Calculated properties

- SnSiO4 (I-4): LAK unit cell volume 214.5 Å³, number of formula units Z 2, volume per atom 17.87 Å³
- W3O8 (Pbam): r2SCAN+U unit cell volume 559.2 Å³, number of formula units Z 4
- GaInO3 (Cm): MACE-MPA-0+D3(BJ) (machine-learned potential) volume of the conventional unit cell 243.5 Å³, number of formula units Z 4
- KNaTiO3 (C2/c): HSE06 volume of the unit cell 345.1 Å³, number of atoms in the cell 24, volume per atom 14.38 Å³
- Be32Se31Cl (P-43m): r2SCAN unit cell volume 1101 Å³, number of formula units Z 1
- Li2UO4 (C2/m): r2SCAN unit cell volume (Z = 4) 335.2 Å³
- BaAg2PtAu (I4mm): r2SCAN+SOC conventional cell volume (10 atoms) 231.3 Å³
- KTaN2 (P4/nmm): r2SCAN conventional cell volume 135.6 Å³, number of formula units Z 2
- Zr4W (I4/m): r2SCAN+rVV10 cell volume 213.8 Å³, number of atoms in the cell 10, volume per atom 21.38 Å³
- HgGeTe (P3m1): LDA unit-cell volume 73.87 Å³, number of formula units Z 1
- WAs2O7 (P21/c): r2SCAN+U cell volume (40 atoms) 660.0 Å³, volume per atom 16.50 Å³
- Rb3Mg2PuCl9 (P-3m1): r2SCAN+rVV10 cell volume (15 atoms) 413.4 Å³
- Sb2Ir2O7 (Fd-3m): MACE-MPA-0 (machine-learned potential) cell volume V 1105 Å³, number of atoms in the cell 88
- SrMg4 (Fmmm): HSE12s unit-cell volume 605.0 Å³, number of atoms in the cell 20
- W3S5Se (Cm): PBE+D3(BJ) unit cell volume 319.9 Å³, number of atoms in the cell 18, volume per atom 17.77 Å³
- Sr2HfTiSe6 (P4mm): PBEsol unit-cell volume 261.9 Å³, number of formula units Z 1, volume per atom 26.19 Å³
- orthorhombic tridymite (SiO2) (C2221): PBEsol unit-cell volume 366.1 Å³, number of atoms in the cell 24, volume per atom 15.25 Å³
- CdGeAs2 (Aem2): LDA unit cell volume (Z = 8) 784.4 Å³
- Ba2In2O4(O2) (Amm2): r2SCAN unit cell volume (Z = 2) 310.0 Å³
- Mg2Cd2HgTeSe4 (C2): PBEsol volume of the unit cell 573.2 Å³, number of formula units Z 2
- MgHf2Ni2 (P4/mbm): r2SCAN unit cell volume 166.6 Å³, number of formula units Z 2
- PtRh2 (P-3m1): r2SCAN volume of the conventional unit cell (Z = 1) 42.79 Å³, volume per atom 14.26 Å³
- MnPd3O6 (Cmmm): r2SCAN+U unit cell volume (Z = 2) 223.4 Å³, volume per atom 11.17 Å³
- ScTaO4 (P-4m2): PBE volume of the unit cell 64.99 Å³, number of formula units Z 1
- Ca3Rh (P63/m): r2SCAN unit cell volume 240.5 Å³, number of atoms in the cell 8, volume per atom 30.06 Å³
- Na3TlPa2Se6 (C2/m): r2SCAN+rVV10 volume of the unit cell 659.8 Å³, number of atoms in the cell 24
- huntite-type YGa3(BO3)4 (R32): r2SCAN unit cell volume (hexagonal axes) 574.8 Å³, number of atoms in the cell 60
- Sr2Zn5Si3 (P4mm): r2SCAN unit-cell volume 190.8 Å³, number of formula units Z 1, volume per atom 19.08 Å³
- RaSrMgMoO6 (F-43m): MS0 conventional cell volume 526.4 Å³, number of atoms in the cell 40
- Y2OI2 (C2/m): r2SCAN+D3(BJ) conventional cell volume 581.3 Å³, number of formula units Z 4
- Hg5SnSe4Te2 (Pmm2): PET-OMAD-S (machine-learned potential) volume of the conventional unit cell 302.0 Å³, number of formula units Z 1
- Al2GaAs3 (I-4m2): SevenNet-0 (machine-learned potential) cell volume V 283.1 Å³, number of atoms in the cell 12, volume per atom 23.59 Å³